{"formula": "SrPd5", "sg": "#191", "xc": "r2SCAN-L", "cell volume V [Å³]": 113.9, "number of atoms in the cell": 6}
{"formula": "Li2AlCl5", "sg": "#4", "xc": "r2SCAN+rVV10", "unit cell volume [Å³]": 365.1, "number of formula units Z": 2, "volume per atom [Å³]": 22.82}
{"formula": "CoAl5", "sg": "I4/mcm", "xc": "r2SCAN+rVV10", "unit cell volume (24 atoms) [Å³]": 365.4}
{"formula": "CsCl-type LaTl", "sg": "#221", "xc": "DFT (PBEsol)", "unit cell volume (2 atoms) [Å³]": 60.23, "volume per atom [Å³]": 30.12}
{"formula": "CaLaCoCu", "sg": "Amm2", "xc": "MACE-MPA-0 (machine-learned potential)", "volume of the conventional unit cell (8 atoms) [Å³]": 184.9}
{"formula": "Hf2ZrRh4Si4", "sg": "Immm", "xc": "r2SCAN meta-GGA", "unit cell volume [Å³]": 339.7, "number of atoms in the cell": 22}
{"formula": "CdPbS2", "sg": "#123", "xc": "vdW-DF-cx", "unit cell volume [Å³]": 92.14, "number of atoms in the cell": 4}
{"formula": "Cd2Zn4SOTe4", "sg": "#5", "xc": "DFT (PBEsol)", "unit cell volume (24 atoms) [Å³]": 595.9, "volume per atom [Å³]": 24.83}
{"formula": "Sr2MgAlIn2", "sg": "Cm", "xc": "r2SCAN+D3(BJ)", "unit cell volume [Å³]": 339.8, "number of formula units Z": 2, "volume per atom [Å³]": 28.31}
{"formula": "CuGeSb", "sg": "#198", "xc": "DFT (PBEsol)", "unit cell volume (12 atoms) [Å³]": 228.8}
{"formula": "FrKI2", "sg": "#166", "xc": "PET-MAD-S 1.6 (machine-learned potential)", "unit cell volume (hexagonal axes, 12 atoms) [Å³]": 642.8}
{"formula": "MgSn2Cd2S5", "sg": "#44", "xc": "PET-OMat-S (machine-learned potential)", "conventional cell volume [Å³]": 439.7, "number of formula units Z": 2}
{"formula": "stannite Cu2CdSiTe4", "sg": "I-42m", "xc": "optB88-vdW", "unit-cell volume [Å³]": 471.0, "number of formula units Z": 2}
{"formula": "MnAu2", "sg": "#139", "xc": "r2SCAN meta-GGA", "cell volume V (6 atoms) [Å³]": 100.4, "volume per atom [Å³]": 16.74}
{"formula": "FeSi2", "sg": "Fm-3m", "xc": "r2SCAN meta-GGA", "unit-cell volume [Å³]": 154.8, "number of atoms in the cell": 12}
{"formula": "Y2In2GaN5", "sg": "R-3m", "xc": "AM05", "unit cell volume (hexagonal axes) [Å³]": 377.4, "number of formula units Z": 3, "volume per atom [Å³]": 12.58}